| formula | space group | theory | result |
|---|---|---|---|
| KRuBr5 | P-1 | r2SCAN+rVV10 | conventional cell volume (14 atoms) 403.2 Å³ |
| Ti3Al7 | C2/m | r2SCAN | conventional cell volume (Z = 4) 626.0 Å³ |